{"compound": "ordered La3N2Te0.5S0.5", "space_group": "No. 12", "method": "DFT-HSE06", "density of states within about 0.4 eV of the Fermi level [states/eV per atom]": 0.196}
{"compound": "PdS2Br6", "space_group": "No. 2", "system": "at 2 GPa", "method": "TASK", "electron effective mass [electron masses]": 0.64}